compound, symmetry, system, method, remark, me* [m_e]
NaTeO2Br, P21/m, -, DFT-r2SCAN, -, 1.10
C10H8Br2Cl2As2Pt, P-1, -, r2SCAN+D3(BJ), -, 0.79
CrZrSnO6, No. 102, -, r2SCAN+U, -, 9.60
BaSc2Se4, No. 63, -, r2SCAN+rVV10, -, 0.53
LiTbS2, R-3m, -, DFT-r2SCAN, -, 0.47
Sr3Sc4O9, No. 146, -, DFT-r2SCAN, -, 1.80
CaIn2Po4, I422, -, DFT-r2SCAN, -, 0.18
SrPbGeS4, No. 11, -, r2SCAN+rVV10, -, 0.61
Rb2B4O5(OH)4·H2O, No. 2, -, DFT-r2SCAN, -, 0.59
pyrite-type GeN2, No. 205, -, DFT-r2SCAN, -, 0.51
C8H14O4, No. 1, -1% biaxial strain in the (010) plane, r2SCAN+D3(BJ), doubtful, 6.96
Al4InGaP4As2, No. 8, -, HLE17, -, 0.17